Computed values

Task: estimate the r2SCAN+rVV10 result for Ga2BaSb2 (R-3m, rhombohedral).
Answer: nearest neighbours (Ga–Ga) 2.43 Å, nearest neighbours (Ga–Sb) 2.73 Å and nearest neighbours (Ba–Sb) 3.47 Å

Q: What does r2SCAN meta-GGA give for Y8GeSe4S3 (R-3m)?
A: The nearest neighbours (Y–S) is 2.76 Å, the nearest neighbours (Y–Ge) is 2.78 Å and the nearest neighbours (Y–Se) is 2.92 Å.

Task: estimate the r2SCAN meta-GGA result for Ce6Mg23C (Fm-3m).
Answer: nearest neighbours (Ce–C) 2.63 Å and nearest neighbours (Mg–Mg) 2.96 Å

Q: What does r2SCAN meta-GGA give for ordered CoGa0.75Al0.25 (P4/mmm, tetragonal)?
A: The nearest neighbours (Co–Ga) is 2.46 Å and the nearest neighbours (Co–Al) is 2.47 Å.

Q: What does r2SCAN+rVV10 give for CuTe2 (copper ditelluride) (P-3m1, trigonal)?
A: The nearest neighbours (Cu–Te) is 2.69 Å.

Q: What does r2SCAN meta-GGA give for Zn3Au2CuHfSc2 (Amm2, orthorhombic)?
A: The nearest neighbours (Cu–Zn) is 2.49 Å, the nearest neighbours (Au–Zn) is 2.72 Å, the nearest neighbours (Hf–Au) is 2.80 Å and the nearest neighbours (Sc–Au) is 2.81 Å.

Task: estimate the r2SCAN+U+rVV10 result for CrBaKCl6 (P-31c, trigonal).
Answer: nearest neighbours (Cr–Cl) 2.37 Å, nearest neighbours (Ba–Cl) 3.07 Å and nearest neighbours (K–Cl) 3.08 Å

Task: estimate the r2SCAN meta-GGA result for Al2ZnAu4Ag (R-3m, rhombohedral).
Answer: nearest neighbours (Au–Zn) 2.63 Å, nearest neighbours (Au–Al) 2.69 Å and nearest neighbours (Ag–Au) 2.81 Å

Q: What does r2SCAN meta-GGA give for filled skutterudite Fe4CaP12?
A: The nearest neighbours (Fe–P) is 2.25 Å and the nearest neighbours (Ca–P) is 2.98 Å.

Task: estimate the r2SCAN meta-GGA result for SrBeGeO4 (I-4).
Answer: nearest neighbours (Be–O) 1.63 Å, nearest neighbours (Ge–O) 1.75 Å and nearest neighbours (Sr–O) 2.50 Å

Q: What does r2SCAN meta-GGA give for Zr3C2 (C2/m, monoclinic)?
A: The nearest neighbours (Zr–C) is 2.28 Å.

Task: estimate the r2SCAN meta-GGA result for ZnNi4Sb (C2/m, monoclinic).
Answer: nearest neighbours (Ni–Ni) 2.54 Å, nearest neighbours (Ni–Sb) 2.56 Å and nearest neighbours (Ni–Zn) 2.56 Å

Task: estimate the r2SCAN+rVV10 result for SnNdRbBr6 (P312, trigonal).
Answer: nearest neighbours (Nd–Br) 2.90 Å, nearest neighbours (Sn–Br) 2.97 Å and nearest neighbours (Rb–Br) 3.38 Å

Q: What does r2SCAN+rVV10 give for C12H12I3N2Sb (P-1, triclinic)?
A: The nearest neighbours (H–C) is 1.08 Å, the nearest neighbours (N–C) is 1.34 Å, the nearest neighbours (C–C) is 1.38 Å, the nearest neighbours (N–Sb) is 2.45 Å, the nearest neighbours (Sb–I) is 2.84 Å and the nearest neighbours (H–I) is 3.06 Å.

Task: estimate the r2SCAN meta-GGA result for Rh3V (Pmmn, orthorhombic).
Answer: nearest neighbours (Rh–Rh) 2.63 Å and nearest neighbours (V–Rh) 2.64 Å

Task: estimate the r2SCAN meta-GGA result for Ag(IO3)2 (P21).
Answer: nearest neighbours (I–O) 1.80 Å and nearest neighbours (Ag–O) 2.15 Å

Task: estimate the r2SCAN meta-GGA result for VBaO3Cl (Pnma, orthorhombic).
Answer: nearest neighbours (V–O) 1.61 Å, nearest neighbours (Ba–O) 2.86 Å and nearest neighbours (Ba–Cl) 3.08 Å

Task: estimate the r2SCAN meta-GGA result for Au6PdMg2 (C2/m, monoclinic).
Answer: nearest neighbours (Mg–Pd) 2.78 Å, nearest neighbours (Au–Au) 2.79 Å and nearest neighbours (Mg–Au) 2.80 Å

Q: What does r2SCAN+rVV10 give for C7H8BrCuNO (P-1, triclinic)?
A: The nearest neighbours (H–C) is 1.08 Å, the nearest neighbours (N–C) is 1.34 Å, the nearest neighbours (C–O) is 1.41 Å, the nearest neighbours (Cu–O) is 1.91 Å and the nearest neighbours (Cu–Br) is 2.37 Å.

Q: What does r2SCAN meta-GGA give for In3Mg5 (Cmmm, orthorhombic)?
A: The nearest neighbours (Mg–In) is 3.07 Å.

Q: What does r2SCAN+rVV10 give for AmTlTe2 (R-3m, rhombohedral)?
A: The nearest neighbours (Am–Te) is 3.14 Å and the nearest neighbours (Tl–Te) is 3.43 Å.

Task: estimate the r2SCAN+U result for Rb3FeF6 (Fm-3m).
Answer: nearest neighbours (Fe–F) 1.94 Å and nearest neighbours (Rb–F) 2.61 Å

Q: What does r2SCAN meta-GGA give for Sn2Au8Si (C2/m, monoclinic)?
A: The nearest neighbours (Au–Si) is 2.49 Å and the nearest neighbours (Au–Sn) is 2.74 Å.

Task: estimate the r2SCAN meta-GGA result for SnNiBa (P2_1/c, monoclinic).
Answer: nearest neighbours (Ni–Sn) 2.52 Å and nearest neighbours (Ba–Ni) 2.97 Å

Task: estimate the r2SCAN meta-GGA result for LaBaN4 (C2, monoclinic).
Answer: nearest neighbours (N–N) 1.25 Å, nearest neighbours (La–N) 2.42 Å and nearest neighbours (Ba–N) 2.61 Å

Task: estimate the r2SCAN meta-GGA result for CuY2 (C2/m, monoclinic).
Answer: nearest neighbours (Cu–Cu) 2.67 Å and nearest neighbours (Y–Cu) 2.86 Å

Q: What does r2SCAN meta-GGA give for Co6CrTi5 (Cmmm, orthorhombic)?
A: The nearest neighbours (Ti–Co) is 2.54 Å and the nearest neighbours (Cr–Co) is 2.59 Å.

Task: estimate the r2SCAN meta-GGA result for In4Ni4Ca3 (I-43m, cubic).
Answer: nearest neighbours (Ni–In) 2.48 Å and nearest neighbours (Ca–In) 3.19 Å

Q: What does r2SCAN meta-GGA give for ZnFe4V3 (R-3m, rhombohedral)?
A: The nearest neighbours (V–Fe) is 2.46 Å and the nearest neighbours (Fe–Zn) is 2.57 Å.

Q: What does r2SCAN meta-GGA give for FeTiSi2 (Pbam, orthorhombic)?
A: The nearest neighbours (Fe–Si) is 2.28 Å and the nearest neighbours (Ti–Si) is 2.57 Å.

Q: What does r2SCAN meta-GGA give for In2PdSr3 (Pnma, orthorhombic)?
A: The nearest neighbours (Pd–In) is 2.78 Å, the nearest neighbours (Sr–Pd) is 3.21 Å and the nearest neighbours (Sr–In) is 3.37 Å.

Task: estimate the r2SCAN+U result for TaTiSr3O7 (Imm2, orthorhombic).
Answer: nearest neighbours (Ta–O) 1.94 Å, nearest neighbours (Ti–O) 1.99 Å and nearest neighbours (Sr–O) 2.37 Å